First-principles data

## Gd2O3 in Ia-3, neutral O vacancy, O-rich
r2SCAN results
unrelaxed defect formation energy: 6.90 eV
net moment change: 0.0 Bohr magnetons

## BaZn2 in C2/c, (110) surface, ending in Ba over Zn
r2SCAN results
electron work function: 2.00 eV

## aluminum nitride in P42/mnm, #136, N vacancy (V_{N})
r²SCAN with HSE06 band edges results
(0/1-) level's depth below the conduction band minimum: 0.48 eV

## Au1 Mg3 Pd1 in Cmcm, #63
r2SCAN results
DOS(EF) (with SOC): 0.28 per eV per atom